r2SCAN+rVV10 shifted to the HSE06 gap predicts that LaAuS2 (C2/m) has a static refractive index n(0) of 2.45, an ε_inf of 6.01, a refractive index at 589 nm of 2.62, a Δn(λ → ∞) of 0.350, a Δn at 589 nm of 0.425 and a direct absorption onset at α = 1 μm⁻¹ of 2.89 eV.